Simulation summary

NbTi2O6 (P312)
functional: DFT (r2SCAN)
remark: doubtful: the cells may be in different spin or electronic states, so their differences needn't come from the stated change
unit-cell volume (9 atoms): 96.53 Å³
volume per atom: 10.73 Å³

In2Al4N3As3 (P3m1, trigonal)
functional: PET-OMat-S (machine-learned potential)
unit-cell volume (Z = 1): 218.6 Å³

iron(II) oxide (FeO) (I4/mmm, tetragonal)
functional: DFT (r2SCAN)
remark: not the ground state
volume of the unit cell (4 atoms): 39.71 Å³

Ta3VO10 (Pm, monoclinic)
functional: PET-OMat-S (machine-learned potential)
unit cell volume: 191.4 Å³
number of atoms in the cell: 14

Ta2VSi2Ge (Cmmm, orthorhombic)
functional: DFT (r2SCAN)
cell volume V: 181.1 Å³
number of atoms in the cell: 12
volume per atom: 15.09 Å³

orthorhombic germanium disulfide
functional: DFT (r2SCAN)
volume of the conventional unit cell: 1930 Å³
number of atoms in the cell: 72

SnGeTe2 (Pmc21, orthorhombic)
functional: rVV10
unit cell volume (8 atoms): 255.7 Å³
volume per atom: 31.96 Å³

Ti3NbSi2 (Cmcm, orthorhombic)
functional: DFT (r2SCAN)
volume of the unit cell (Z = 4): 375.0 Å³

Al2SbAs (P-4m2, tetragonal)
functional: r2SCAN+rVV10
unit-cell volume (4 atoms): 103.3 Å³

Zn2HfSnO6 (R3, rhombohedral)
functional: MACE-MPA-0 (machine-learned potential)
cell volume (hexagonal axes): 357.4 Å³
number of atoms in the cell: 30

RuCo (Cmmm, orthorhombic)
functional: DFT-PBE
unit cell volume: 51.67 Å³
number of atoms in the cell: 4
volume per atom: 12.92 Å³

Mn2FeAl8 (Cmcm, orthorhombic)
functional: DFT (r2SCAN)
unit-cell volume: 631.4 Å³
number of atoms in the cell: 44
volume per atom: 14.35 Å³